Computed values

[r²SCAN] SrNiSn3 (space group Cmmm): principal EFG component V_zz at the Sr site = -1.46 ×10²¹ V/m², η of the EFG at Sr = 0.50, modulus of the strontium nuclear quadrupole coupling e²Qq/h = 10.7 MHz, frequency of the uppermost Sr NQR line = 1.75 MHz, principal EFG component V_zz at the Ni site = -3.75 ×10²¹ V/m², η of the EFG at Ni = 0.29
[r²SCAN] Ga3Ru4Sc (space group Pmmm, No. 47): principal EFG component V_zz at the Sc site = 0.69 ×10²¹ V/m², η of the EFG at Sc = 0.26, modulus of the scandium nuclear quadrupole coupling e²Qq/h = 3.69 MHz, frequency of the uppermost Sc NQR line = 0.786 MHz
[r²SCAN] Fe3Zr2Si (space group P63/mmc, No. 194): principal EFG component V_zz at the Si site = -1.08 ×10²¹ V/m², η of the EFG at Si = 0.00
[r²SCAN] In3ScY2 (space group P4/mmm, No. 123): principal EFG component V_zz at the Y site = -0.45 ×10²¹ V/m², η of the EFG at Y = 0.00, principal EFG component V_zz at the Sc site = 0.21 ×10²¹ V/m², η of the EFG at Sc = 0.00, modulus of the scandium nuclear quadrupole coupling e²Qq/h = 1.14 MHz, frequency of the uppermost Sc NQR line = 0.243 MHz
[r²SCAN] Ir3FeZr2 (space group R-3m, No. 166): principal EFG component V_zz at the Zr site = 1.51 ×10²¹ V/m², η of the EFG at Zr = 0.30, modulus of the zirconium nuclear quadrupole coupling e²Qq/h = 6.41 MHz, frequency of the uppermost Zr NQR line = 1.89 MHz, principal EFG component V_zz at the Fe site = -5.45 ×10²¹ V/m², η of the EFG at Fe = 0.14
[r²SCAN] Ru5V4Li (space group P4/mmm, No. 123): principal EFG component V_zz at the Li site = 0.05 ×10²¹ V/m², η of the EFG at Li = 0.00, modulus of the lithium nuclear quadrupole coupling e²Qq/h = 0.046 MHz, frequency of the uppermost Li NQR line = 0.023 MHz
[r²SCAN] Ta2Ni9Ge (space group P4/mmm): principal EFG component V_zz at the Ta site = 1.78 ×10²¹ V/m², η of the EFG at Ta = 0.00, modulus of the tantalum nuclear quadrupole coupling e²Qq/h = 136 MHz, frequency of the uppermost Ta NQR line = 29.2 MHz, principal EFG component V_zz at the Ge site = 0.37 ×10²¹ V/m², η of the EFG at Ge = 0.00
[r²SCAN] MnEr2C4 (space group P-1, No. 2): principal EFG component V_zz at the Mn site = 8.43 ×10²¹ V/m², η of the EFG at Mn = 0.34, modulus of the manganese nuclear quadrupole coupling e²Qq/h = 67.3 MHz, frequency of the uppermost Mn NQR line = 19.7 MHz
[r2SCAN+rVV10] SrAgTl2Cl5 (space group Cmc21, No. 36): principal EFG component V_zz at the Ag site = 7.85 ×10²¹ V/m², η of the EFG at Ag = 0.34, principal EFG component V_zz at the Sr site = -2.18 ×10²¹ V/m², η of the EFG at Sr = 0.86, modulus of the strontium nuclear quadrupole coupling e²Qq/h = 16.1 MHz, frequency of the uppermost Sr NQR line = 2.51 MHz
[r²SCAN] ScPdSn (space group P-62m): principal EFG component V_zz at the Sc site = -1.07 ×10²¹ V/m², η of the EFG at Sc = 0.72, modulus of the scandium nuclear quadrupole coupling e²Qq/h = 5.68 MHz, frequency of the uppermost Sc NQR line = 1.15 MHz, principal EFG component V_zz at the Pd site = 2.40 ×10²¹ V/m², η of the EFG at Pd = 0.09
[r²SCAN] K2LiAsO4 (space group C2/m): principal EFG component V_zz at the Li site = 0.122 ×10²¹ V/m², η of the EFG at Li = 0.02, modulus of the lithium nuclear quadrupole coupling e²Qq/h = 0.118 MHz, frequency of the uppermost Li NQR line = 0.059 MHz, principal EFG component V_zz at the As site = -1.10 ×10²¹ V/m², η of the EFG at As = 0.11
[r²SCAN] Ir2O2F3 (space group C2/c, No. 15): principal EFG component V_zz at the O site = -12.7 ×10²¹ V/m², η of the EFG at O = 0.17, modulus of the oxygen nuclear quadrupole coupling e²Qq/h = 7.88 MHz, frequency of the uppermost O NQR line = 2.35 MHz